DFT results

Task: estimate the SCAN result for spinel germanium(IV) nitride.
Answer: conventional cell volume (56 atoms) 557.2 Å³ and volume per atom 9.950 Å³

Task: estimate the r2SCAN meta-GGA result for Ta4W4CuRu (Cmmm).
Answer: cell volume V 323.3 Å³ and number of atoms in the cell 20

Task: estimate the SevenNet-l3i5 (machine-learned potential) result for NbMo2 (Cmcm).
Answer: cell volume V 199.2 Å³ and number of formula units Z 4

Task: estimate the SevenNet-0 (machine-learned potential) result for Mn2HgSeTe2 (P3m1) (remark: not the ground state).
Answer: conventional cell volume (Z = 1) 186.6 Å³